Os(0001)–brookite-structured TiO<sub>2</sub>(001) interface by r2SCAN+rVV10 with HSE06 band edges => E<sub>c</sub> − E<sub>F</sub> at the interface 0.82 eV